PdHg2Sn (Cmce); r2SCAN+rVV10; volume of the conventional unit cell: 707.2 Å³; number of atoms in the cell: 32; volume per atom: 22.10 Å³
K2ScIO6 (Fm-3m, no. 225); r2SCAN; cell volume: 508.0 Å³; number of formula units Z: 4; volume per atom: 12.70 Å³
Fe2MnNi3B6 (Amm2, no. 38); PBEsol; unit-cell volume: 186.8 Å³; number of atoms in the cell: 24; volume per atom: 7.784 Å³
Ba2Pt6AlP (R-3m, no. 166); r2SCAN; cell volume (hexagonal axes, 30 atoms): 632.4 Å³
BiSbI6 (P312); r2SCAN+D4; unit-cell volume: 347.1 Å³; number of formula units Z: 1
K2PtC6N6 (P-31m); PBEsol; volume of the conventional unit cell: 318.1 Å³; number of atoms in the cell: 15
In3SnN4 (P-43m, no. 215); r2SCAN; volume of the conventional unit cell: 126.8 Å³; number of formula units Z: 1
sodium metaborate (NaBO2) (R-3c, no. 167); PET-OMATPES (a learned potential that was trained on r2SCAN), at its own relaxed structure and not DFT's; unit cell volume (hexagonal axes): 766.8 Å³; number of formula units Z: 18; volume per atom: 10.65 Å³
DyH2 (Fm-3m); PBEsol; cell volume (12 atoms): 140.4 Å³; volume per atom: 11.70 Å³
Cu3S2Se (P-6m2); SevenNet-l3i5 (machine-learned potential); conventional cell volume: 217.0 Å³; number of atoms in the cell: 12; volume per atom: 18.09 Å³
Zr2Co3Al (R-3m); r2SCAN; cell volume V (hexagonal axes): 266.6 Å³; number of formula units Z: 3
NaAlGeSe4 (I-4, no. 82); PBEsol; unit cell volume (Z = 2): 369.8 Å³